Simulation summary

- monoclinic Cs2PbNpS4 in P2/m: r2SCAN+rVV10 magnitude of m_s(Np) with SOC 2.80 Bohr magnetons
- monoclinic LaNiPuS4 in P2_1/m: r2SCAN magnitude of m_s(Ni) with SOC 0.77 Bohr magnetons, magnitude of m_s(Pu) with SOC 4.38 Bohr magnetons, net spin magnetic moment including spin–orbit interaction 3.60 μB per formula unit
- orthorhombic LaNpO2Te in Cmcm: r2SCAN magnitude of m_s(Np) with SOC 3.17 Bohr magnetons, net spin magnetic moment including spin–orbit interaction 3.88 μB per formula unit
- monoclinic Rb3Tl2PuO6 in C2/m: r2SCAN+U magnitude of m_s(Pu) with SOC 1.13 Bohr magnetons
- tetragonal PaMo4O12 in I4/mmm: r2SCAN+U magnitude of m_s(Pa) with SOC 0.15 Bohr magnetons, magnitude of m_s(Mo) with SOC 0.74 Bohr magnetons, net spin magnetic moment including spin–orbit interaction 4.98 μB per formula unit
- monoclinic Na2Ag2NpSe4 in C2/m: r2SCAN magnitude of m_s(Np) with SOC 2.93 Bohr magnetons
- monoclinic MnGaPaO5 in C2/c: r2SCAN+U magnitude of m_s(Mn) with SOC 3.94 Bohr magnetons
- trigonal PbCoPtO6 in P-31c: r2SCAN+U magnitude of m_s(Pt) with SOC 0.17 Bohr magnetons, net spin magnetic moment including spin–orbit interaction 0.74 μB per formula unit
- monoclinic Rb2GaPuCl6 in P2_1/c: r2SCAN+U magnitude of m_s(Pu) with SOC 4.55 Bohr magnetons, net spin magnetic moment including spin–orbit interaction 4.85 μB per formula unit
- tetragonal Cu2CmO4 in I4_1/a: r2SCAN size of the spin moment μ_S per curium atom with spin-orbit interaction included 6.25 Bohr magnetons
- monoclinic BiFeO3 in C2/m: r2SCAN+U magnitude of m_s(Fe) with SOC 3.89 Bohr magnetons
- hexagonal U2ScB6C3 in P6/mmm: r2SCAN magnitude of m_s(U) with SOC 1.31 Bohr magnetons
- hexagonal Eu3WO6Cl3 in P6_3/m: r2SCAN magnitude of m_s(Eu) with SOC 6.00 Bohr magnetons
- monoclinic Cs2Li2US4 in C2/m: r2SCAN+rVV10 magnitude of m_s(U) with SOC 1.77 Bohr magnetons, net spin magnetic moment including spin–orbit interaction 1.87 μB per formula unit
- monoclinic TlPuO4 in P2_1/c: r2SCAN+U magnitude of m_s(Pu) with SOC 0.93 Bohr magnetons
- monoclinic Rb3NpO4 in P2/c: r2SCAN magnitude of m_s(Np) with SOC 1.65 Bohr magnetons, net spin magnetic moment including spin–orbit interaction 1.87 μB per formula unit
- monoclinic wolframite-type CuWO4 in P2/c: r2SCAN magnitude of m_s(Cu) with SOC 0.68 Bohr magnetons
- cubic Fe2NbSn in Fm-3m: r2SCAN magnitude of m_s(Fe) with SOC 2.14 Bohr magnetons
- orthorhombic LuNpPO in Pmc2_1: r2SCAN magnitude of m_s(Np) with SOC 3.18 Bohr magnetons
- trigonal LiPuBe2H8 in P-3: r2SCAN magnitude of m_s(Pu) with SOC 4.17 Bohr magnetons, net spin magnetic moment including spin–orbit interaction 4.88 μB per formula unit
- TaNb6Ni6 in R-3m: r2SCAN magnitude of m_s(Ni) with SOC 0.23 Bohr magnetons, net spin magnetic moment including spin–orbit interaction 1.60 μB per formula unit
- hexagonal Cr2Rh3Ir3 in P-6m2: r2SCAN magnitude of m_s(Cr) with SOC 2.30 Bohr magnetons, magnitude of m_s(Rh) with SOC 0.20 Bohr magnetons, magnitude of m_s(Ir) with SOC 0.17 Bohr magnetons, net spin magnetic moment including spin–orbit interaction 1.29 μB per formula unit
- tetragonal YTa2Fe2 in I4/mmm: r2SCAN magnitude of m_s(Fe) with SOC 1.24 Bohr magnetons
- TlPbNpCl6 in P-31c: r2SCAN+rVV10 magnitude of m_s(Np) with SOC 3.56 Bohr magnetons, net spin magnetic moment including spin–orbit interaction 3.88 μB per formula unit